- Pt2HfSi2 in I4/mmm: DFT (LDA) unit-cell volume 154.7 Å³, number of atoms in the cell 10
- MgHg2Te3 in Cmc21: DFT-HSE06 conventional cell volume (24 atoms) 835.7 Å³, volume per atom 34.82 Å³
- SrCs2P2O7 in C2/c: r2SCAN+rVV10 volume of the unit cell 816.0 Å³, number of formula units Z 4
- AlCoPtTi in P4mm: DFT-PBEsol cell volume V 54.26 Å³, number of formula units Z 1, volume per atom 13.56 Å³
- InPtGe in F-43m: DFT-r2SCAN cell volume 241.3 Å³, number of formula units Z 4, volume per atom 20.11 Å³
- Zr4AuGaN2 in P-6m2: DFT-PBEsol conventional cell volume 127.3 Å³, number of atoms in the cell 8
- NiTi2Si3 in C222: PET-OMat-S (machine-learned potential) unit cell volume 332.3 Å³, number of atoms in the cell 24, volume per atom 13.84 Å³
- SnFeRuZr in P-43m: DFT-r2SCAN volume of the conventional unit cell (16 atoms) 253.3 Å³
- VCuLi2Se4 in P-42m: DFT-r2SCAN unit-cell volume 210.6 Å³, number of atoms in the cell 8, volume per atom 26.33 Å³
- PtSc in R-3m: PET-OMAD-S (machine-learned potential) conventional cell volume (hexagonal axes) 103.8 Å³, number of formula units Z 3
- cubic MnRb2F6: r2SCAN+U cell volume (Z = 4) 608.0 Å³
- IrP3H3 in C2/m: DFT-r2SCAN cell volume 339.4 Å³, number of formula units Z 4, volume per atom 12.12 Å³
- MgCuCsTe2 in I-4m2: r2SCAN+rVV10 cell volume V 308.6 Å³, number of formula units Z 2, volume per atom 30.86 Å³
- Cd7Ge in P4/mmm: DFT-PBE cell volume V 174.4 Å³, number of atoms in the cell 8, volume per atom 21.80 Å³
- ε-Ti2N: PET-OMAD-S (machine-learned potential) unit cell volume (6 atoms) 72.12 Å³
- MoCuCsS4 in F-43m: PET-OMat-S (machine-learned potential) unit cell volume (28 atoms) 1082 Å³, volume per atom 38.65 Å³